Calculated properties

When orthorhombic mercury tin iodide Hg₂SnI₂ [Cmmm] is calculated with r²SCAN+rVV10, the ρλ figure of merit along the worst transport axis is 620 ×10⁻¹⁶ Ω m².